First-principles data

r²SCAN predicts that a nearest-neighbor Va_Ga–Zn_Ga pair in GaAs (remark: Zn_Ga–v_Ga can rearrange into a lower defect; v_Ga can rearrange into a lower defect) has a binding energy Eb (Zn_Ga′ + Va_Ga′ -> (Zn_Ga–Va_Ga)′′, positive = bound) of -0.20 eV, a binding energy Eb (Zn_Ga′ + Va_Ga′′ -> (Zn_Ga–Va_Ga)′′′, positive = bound) of -0.36 eV and a binding energy Eb (Zn_Ga′ + Va_Ga′′′ -> (Zn_Ga–Va_Ga)′′′′, positive = bound) of -0.82 eV. HSE06 gives F on O's site next to a vacancy of O in HfSiO4 in I41/amd a binding energy Eb (F_O• + Va_O•• -> (F_O–Va_O)•••, positive = bound) of 0.27 eV and a binding energy Eb (F_O• + Va_O× -> (F_O–Va_O)•, positive = bound) of 0.48 eV.